According to r2SCAN, trigonal CaAgAlF6 in P-31c has a modulus of rigidity of 28.8 GPa, an elastic modulus (E) of 76.3 GPa, a transverse contraction ratio of 0.33, a density ρ of 4.00 g cm⁻³, a K of 65.6 GPa and a Ranganathan–Ostoja-Starzewski anisotropy index of 1.0.

According to r2SCAN, half-Heusler GdNiSb has a modulus of rigidity of 57.0 GPa, an elastic modulus (E) of 143 GPa, a transverse contraction ratio of 0.25, a density ρ of 8.66 g cm⁻³, a K of 95.2 GPa and a Ranganathan–Ostoja-Starzewski anisotropy index of 0.39.

According to r2SCAN+U, MnTiV2O6 in P1 has a modulus of rigidity of 70.6 GPa, an elastic modulus (E) of 189 GPa, a transverse contraction ratio of 0.34, a density ρ of 4.76 g cm⁻³, a K of 198 GPa and a Ranganathan–Ostoja-Starzewski anisotropy index of 0.36.

At the r2SCAN+U level, monoclinic CuFeV2O7 in C2 shows a modulus of rigidity of 37.6 GPa, an elastic modulus (E) of 101 GPa, a transverse contraction ratio of 0.35, a density ρ of 4.18 g cm⁻³, a K of 108 GPa and a Ranganathan–Ostoja-Starzewski anisotropy index of 1.0.

At the r2SCAN+rVV10 level, monoclinic C14H11Br2N in P2_1 shows a modulus of rigidity of 4.3 GPa, an elastic modulus (E) of 11.5 GPa, a transverse contraction ratio of 0.34, a density ρ of 1.98 g cm⁻³, a K of 11.1 GPa and a Ranganathan–Ostoja-Starzewski anisotropy index of 1.9.

According to r2SCAN, monoclinic Au2AlSn in P2_1/m has a modulus of rigidity of 21.2 GPa, an elastic modulus (E) of 59.2 GPa, a transverse contraction ratio of 0.40, a density ρ of 11.6 g cm⁻³, a K of 93.7 GPa and a Ranganathan–Ostoja-Starzewski anisotropy index of 3.0.

According to r2SCAN, rhombohedral CsK2Cu3P2 in R-3m has a modulus of rigidity of 15 GPa and an elastic modulus (E) of 39 GPa.

According to r2SCAN, orthorhombic AgInGa in Fmmm has a modulus of rigidity of 13 GPa and an elastic modulus (E) of 37 GPa.

At the r2SCAN level, monoclinic Cu2Au3Zn4 in C2/m shows a modulus of rigidity of 27.2 GPa, an elastic modulus (E) of 76.5 GPa, a transverse contraction ratio of 0.41, a density ρ of 12.4 g cm⁻³, a K of 135 GPa and a Ranganathan–Ostoja-Starzewski anisotropy index of 3.6.

At the r2SCAN+rVV10 level, C14H18Cl2N2Pd in P-1 shows a modulus of rigidity of 5.6 GPa, an elastic modulus (E) of 14.7 GPa, a transverse contraction ratio of 0.30, a density ρ of 1.82 g cm⁻³, a K of 10.8 GPa and a Ranganathan–Ostoja-Starzewski anisotropy index of 3.7.

At the r2SCAN level, tetragonal Y2CuZn3Al4 in P-4m2 shows a modulus of rigidity of 47.1 GPa, an elastic modulus (E) of 120 GPa, a transverse contraction ratio of 0.27, a density ρ of 5.04 g cm⁻³, a K of 88.8 GPa and a Ranganathan–Ostoja-Starzewski anisotropy index of 0.17.

According to r2SCAN, SrCaYRuO6 in Pc has a modulus of rigidity of 72.6 GPa, an elastic modulus (E) of 188 GPa, a transverse contraction ratio of 0.29, a density ρ of 5.20 g cm⁻³, a K of 150 GPa and a Ranganathan–Ostoja-Starzewski anisotropy index of 0.33.

At the r2SCAN level, La2ZrIrAs2O2 in P-4m2 shows a modulus of rigidity of 42.8 GPa, an elastic modulus (E) of 112 GPa, a transverse contraction ratio of 0.30, a density ρ of 7.89 g cm⁻³, a K of 91.9 GPa and a Ranganathan–Ostoja-Starzewski anisotropy index of 0.27.

At the r2SCAN+rVV10 level, orthorhombic RbCu2TaTe4 in Ama2 shows a modulus of rigidity of 9.2 GPa, an elastic modulus (E) of 24.5 GPa, a transverse contraction ratio of 0.33, a density ρ of 6.08 g cm⁻³, a K of 22.8 GPa and a Ranganathan–Ostoja-Starzewski anisotropy index of 5.6.

According to r2SCAN, tetragonal Sc3MgIn4 in I4/mmm has a modulus of rigidity of 43.5 GPa, an elastic modulus (E) of 107 GPa, a transverse contraction ratio of 0.23, a density ρ of 5.80 g cm⁻³, a K of 67.4 GPa and a Ranganathan–Ostoja-Starzewski anisotropy index of 0.12.

At the r2SCAN level, hexagonal Ni3Cd2Sn in P6/mmm shows a modulus of rigidity of 55 GPa and an elastic modulus (E) of 142 GPa.

At the r2SCAN level, rhombohedral Fe3IrSi4 in R3 shows a modulus of rigidity of 111 GPa, an elastic modulus (E) of 281 GPa, a transverse contraction ratio of 0.26, a density ρ of 8.38 g cm⁻³, a K of 195 GPa and a Ranganathan–Ostoja-Starzewski anisotropy index of 0.18.

According to r2SCAN+U, monoclinic SrCo3(P2O7)2 in P2_1/c has a modulus of rigidity of 49 GPa and an elastic modulus (E) of 127 GPa.

According to r2SCAN, monoclinic La3CS2 in C2/c has a modulus of rigidity of 46.7 GPa, an elastic modulus (E) of 118 GPa, a transverse contraction ratio of 0.26, a density ρ of 5.59 g cm⁻³, a K of 82.4 GPa and a Ranganathan–Ostoja-Starzewski anisotropy index of 0.46.

At the r2SCAN level, triclinic Mn2Fe5 in P-1 shows a modulus of rigidity of 60 GPa and an elastic modulus (E) of 154 GPa.

According to r2SCAN, α-cristobalite AlPO4 has a modulus of rigidity of 30.8 GPa, an elastic modulus (E) of 50.4 GPa, a transverse contraction ratio of -0.18, a density ρ of 2.29 g cm⁻³, a K of 12.1 GPa and a Ranganathan–Ostoja-Starzewski anisotropy index of 1.4. In the lab, it shows a density of 2.28 g/cm³ (orthorhombic (pseudotetragonal), calculated from X-ray cell). In the lab, AlPO4 (phase not stated) shows a bulk modulus of 36 GPa. In the lab, AlPO4 (α-quartz type, P3121) shows a shear modulus of 33.02 GPa (298 K, Hill average from single-crystal constants, ultrasonic pulse) and a Poisson's ratio of 0.09 (298 K, Hill average from single-crystal constants, ultrasonic pulse).

According to r2SCAN+U, tetragonal K2CoWO2(PO4)2 in P4_12_12 has a modulus of rigidity of 42.8 GPa, an elastic modulus (E) of 108 GPa, a transverse contraction ratio of 0.27, a density ρ of 3.94 g cm⁻³, a K of 76.9 GPa and a Ranganathan–Ostoja-Starzewski anisotropy index of 0.11.

According to r2SCAN, tetragonal YHf2Co3 in P4/mmm has a modulus of rigidity of 73.9 GPa, an elastic modulus (E) of 185 GPa, a transverse contraction ratio of 0.25, a density ρ of 10.2 g cm⁻³, a K of 125 GPa and a Ranganathan–Ostoja-Starzewski anisotropy index of 0.09.

According to r2SCAN+rVV10, tetragonal Mg10Sb2Te7 in I-4m2 has a modulus of rigidity of 15 GPa and an elastic modulus (E) of 41 GPa.

At the r2SCAN level, monoclinic Li29MgZnO(CN2)15(NH2) in Cm shows a modulus of rigidity of 15 GPa and an elastic modulus (E) of 41 GPa.

At the r2SCAN level, tetragonal PdPt9Zn2 in P4/mmm shows a modulus of rigidity of 74.6 GPa, an elastic modulus (E) of 203 GPa, a transverse contraction ratio of 0.36, a density ρ of 18.5 g cm⁻³, a K of 241 GPa and a Ranganathan–Ostoja-Starzewski anisotropy index of 0.49.

According to r2SCAN, hexagonal Ti4AuSnN2 in P-6m2 has a modulus of rigidity of 83.3 GPa, an elastic modulus (E) of 215 GPa, a transverse contraction ratio of 0.29, a density ρ of 8.05 g cm⁻³, a K of 173 GPa and a Ranganathan–Ostoja-Starzewski anisotropy index of 0.05.

At the r2SCAN level, monoclinic Ca2Pt2AlSn3 in Cm shows a modulus of rigidity of 39.5 GPa, an elastic modulus (E) of 100 GPa, a transverse contraction ratio of 0.27, a density ρ of 8.07 g cm⁻³, a K of 66.0 GPa and a Ranganathan–Ostoja-Starzewski anisotropy index of 1.0.

According to r2SCAN, tetragonal PtPb4 in P4/nbm has a modulus of rigidity of 14.4 GPa, an elastic modulus (E) of 39.6 GPa, a transverse contraction ratio of 0.38, a density ρ of 12.3 g cm⁻³, a K of 52.4 GPa and a Ranganathan–Ostoja-Starzewski anisotropy index of 0.53.

At the r2SCAN level, cubic Mg8Pt4B in Fd-3m shows a modulus of rigidity of 37.0 GPa, an elastic modulus (E) of 98.0 GPa, a transverse contraction ratio of 0.32, a density ρ of 7.14 g cm⁻³, a K of 93.3 GPa and a Ranganathan–Ostoja-Starzewski anisotropy index of 0.04.

According to r2SCAN, hexagonal Y3RuIn3Ge2 in P-62m has a modulus of rigidity of 55.4 GPa, an elastic modulus (E) of 137 GPa, a transverse contraction ratio of 0.24, a density ρ of 7.15 g cm⁻³, a K of 88.2 GPa and a Ranganathan–Ostoja-Starzewski anisotropy index of 0.21.

At the r2SCAN level, hexagonal UPt2Ga in P6_3/mmc shows a modulus of rigidity of 49 GPa and an elastic modulus (E) of 133 GPa.